Within HSE03, MgNb2C (Cm) is found to have a unit-cell volume (Z = 2) of 126.7 Å³.
Within r²SCAN+rVV10, tetragonal RbTl2In2 (I4/mmm) is found to have a unit-cell volume of 323.2 Å³ and a number of formula units Z of 2.
Within DFT (PBE), orthorhombic barium vanadium sulfide (Cmc2_1) is found to have a unit-cell volume of 445.8 Å³, a number of formula units Z of 4 and a volume per atom of 22.29 Å³.
Within DFT (r2SCAN), tetragonal Nb3Ga2 (P4/mbm) is found to have a unit-cell volume of 167.4 Å³ and a number of atoms in the cell of 10.